DFT results

- Ge4SiSn5 (space group No. 160): HISS cell volume V (hexagonal axes) 841.6 Å³, number of formula units Z 3
- CuOSY (space group No. 129): r2SCAN meta-GGA cell volume V 121.1 Å³, number of atoms in the cell 8, volume per atom 15.14 Å³
- BBe5 (space group No. 194): r2SCAN meta-GGA cell volume V (Z = 2) 90.96 Å³
- LiLuTe2 (space group No. 156): HSE06 hybrid DFT cell volume V (Z = 1) 121.9 Å³
- Br3ClH2Y2 (space group No. 156): r2SCAN+rVV10 cell volume V 171.3 Å³, number of atoms in the cell 8
- Ca3Cu4Si2 (space group No. 12): r2SCAN meta-GGA cell volume V 350.9 Å³, number of formula units Z 2
- wolframite-type scandium niobate (space group No. 13): r2SCANh cell volume V 138.6 Å³, number of formula units Z 2
- BiCl6Cs2Tl (space group No. 14): r2SCAN+rVV10 cell volume V (20 atoms) 703.4 Å³
- cubic cobalt diselenide (space group No. 205): HSEsol cell volume V (Z = 4) 198.7 Å³
- Cd2Cs3F9Rb (space group No. 164): r2SCAN meta-GGA cell volume V 299.7 Å³, number of atoms in the cell 15, volume per atom 19.98 Å³
- NTi4 (space group No. 65): MACE-MPA-0 (machine-learned potential) cell volume V (10 atoms) 145.4 Å³
- CdBeSeTe (space group P3m1): PET-OMat-S (machine-learned potential) cell volume V 104.9 Å³, number of atoms in the cell 4
- NpBi (space group Fm-3m): MS-PBEl cell volume V 253.5 Å³, number of formula units Z 4
- MoNbSeTe3 (space group No. 187): rev-vdW-DF2 cell volume V 295.0 Å³, number of atoms in the cell 12
- potassium peroxide (space group No. 64): r2SCAN+rVV10 cell volume V 294.6 Å³, number of formula units Z 4
- Ag4PdZn5 (space group No. 123): r2SCAN meta-GGA cell volume V 151.9 Å³, number of atoms in the cell 10
- delta-gallium selenide: r2SCAN+rVV10 cell volume V 392.9 Å³, number of formula units Z 8
- Al2HfMgO6 (space group No. 123): DFT (PBEsol) cell volume V (10 atoms) 94.38 Å³
- As2SiTi3Zr3 (space group No. 189): r2SCAN meta-GGA cell volume V (Z = 1) 158.5 Å³, volume per atom 17.61 Å³
- PdSb2Y2 (space group No. 186): r2SCAN+rVV10 cell volume V (Z = 2) 252.3 Å³, volume per atom 25.23 Å³
- FeHf4 (space group No. 87): DFT (PBEsol) cell volume V (Z = 2) 188.1 Å³
- TaSiC2 (space group P63mc): PET-MAD-S 1.6 (machine-learned potential) cell volume V 97.89 Å³, number of atoms in the cell 8, volume per atom 12.24 Å³
- CdSe2Tl2 (space group No. 122): r2SCAN+rVV10 cell volume V 593.6 Å³, number of atoms in the cell 20
- SrPtAl4 (space group Cmcm): r2SCAN meta-GGA cell volume V (Z = 4) 475.7 Å³, volume per atom 19.82 Å³